Computed values

orthorhombic CuO5Sr3Zn in Imm2 was studied in vdW-DF2, where its unit-cell volume (Z = 2) equals 308.8 Å³.

Within PET-OMAD-S (machine-learned potential), W2TiRuO8 in Pm is found to have a unit-cell volume of 129.2 Å³ and a number of formula units Z of 1.

Within vdW-DF-cx, NbRuIr in P63/mmc is found to have a unit-cell volume of 91.40 Å³ and a number of formula units Z of 2.

rhombohedral IrRuSi4 in R-3m was studied in PBEsol, where its unit-cell volume (hexagonal axes, 18 atoms) equals 270.1 Å³.

RbCrI3 in C2/m was studied in PET-OMat-S (machine-learned potential), where its unit-cell volume (Z = 4) equals 808.9 Å³.

tetragonal AgCl3Na2 in I4/mmm was studied in AM05, where its unit-cell volume (Z = 2) equals 266.5 Å³.

Within PET-OMat-S (machine-learned potential), RhAl3 in Pm-3n is found to have a unit-cell volume (Z = 2) of 118.2 Å³.

trigonal Br6KNaNp in P-31c was studied in r2SCAN+rVV10, where its unit-cell volume (Z = 2) equals 636.7 Å³.

trigonal ordered Hg0.25Zn0.75S in P3m1 was studied in Stillinger-Weber (force field), where its unit-cell volume equals 168.5 Å³ and its number of atoms in the cell equals 8.

rhombohedral AlBiLaO6Ti in R3 was studied in HSE06, where its unit-cell volume (hexagonal axes) equals 350.5 Å³, its number of atoms in the cell equals 30 and its volume per atom equals 11.68 Å³.

Within HSE06, trigonal Cd3MgSSe3 in P3m1 is found to have a unit-cell volume of 219.6 Å³ and a number of atoms in the cell of 8.

rhombohedral PbPd5 in R32 was studied in r²SCAN, where its unit-cell volume (hexagonal axes, Z = 3) equals 291.1 Å³.

Within r²SCAN, orthorhombic HgS3Zn2 in Imm2 is found to have a unit-cell volume of 257.7 Å³ and a number of formula units Z of 2.

rhombohedral O6SnSrTi2 in R3 was studied in HSE06, where its unit-cell volume (hexagonal axes, Z = 3) equals 435.3 Å³ and its volume per atom equals 14.51 Å³.

Within HSE06, tetragonal LaO4P in I41/a is found to have a unit-cell volume of 296.0 Å³ and a number of atoms in the cell of 24.

HoCo4C in P6/mmm was studied in PBE, where its unit-cell volume equals 143.5 Å³ and its number of formula units Z equals 2.